Within DFT-r2SCAN, rhombohedral ordered PdIn0.75Ga0.25 (No. 146) is found to have a 4s orbital population per Ga atom (occupied states) of 1.2, a normalized first moment of the occupied Ga 4s projected density of states about EF of -6.42 eV, a 4p orbital population per Ga atom (occupied states) of 2.1 and a normalized first moment of the occupied Ga 4p projected density of states about EF of -3.47 eV. monoclinic UCe2Rb3Se6 (No. 12) was studied in r²SCAN+rVV10, where its 5f orbital population per U atom (occupied states) equals 3.2, its centroid of the occupied U 5f PDOS (E_VBM = 0) equals -0.13 eV, its 4p orbital population per Se atom (occupied states) equals 4.8 and its centroid of the occupied Se 4p PDOS (E_VBM = 0) equals -3.15 eV.